At the DFT (r2SCAN) level, GaTa4GeC2 (P-6m2, no. 187) shows a resistivity from phonons at 300 K (in the basal plane) of 17.12 μΩ cm, a resistivity from phonons at 300 K (along c) of 62.85 μΩ cm, an electron-phonon coupling constant λ of 0.431 and an electrons' mean free path at 300 K of 6.901 nm.
At the DFT (r2SCAN) level, WTi2C2Si (P-6m2, no. 187) shows a resistivity from phonons at 300 K (in the basal plane) of 44.75 μΩ cm, a resistivity from phonons at 300 K (along c) of 49.56 μΩ cm, an electron-phonon coupling constant λ of 0.821 and an electrons' mean free path at 300 K of 4.564 nm.